First-principles data

Cs₂AgYI₆ [#225] by r²SCAN+rVV10 shifted to the HSE06 gap → onset of direct absorption at 10 per μm 3.99 eV, direct absorption at 589 nm 0.00 per μm, efficiency of an ideal solar cell 0.5 μm thick by direct absorption 0.1 %
Na₆O(SO₄)₂ [#225] by r²SCAN shifted to the HSE06 gap → onset of direct absorption at 10 per μm 6.52 eV, direct absorption at 589 nm 0.00 per μm, efficiency of an ideal solar cell 0.5 μm thick by direct absorption 0.0 %
Rb₂CaMnF₆ [#225] by r²SCAN+U shifted to the HSE06 gap → onset of direct absorption at 10 per μm 9.02 eV, direct absorption at 589 nm 0.00 per μm, efficiency of an ideal solar cell 0.5 μm thick by direct absorption 0.0 %
HfVF6 [Fm-3m] by r²SCAN+U shifted to the HSE06 gap → onset of direct absorption at 10 per μm 4.28 eV, direct absorption at 589 nm 0.00 per μm, efficiency of an ideal solar cell 0.5 μm thick by direct absorption 0.0 %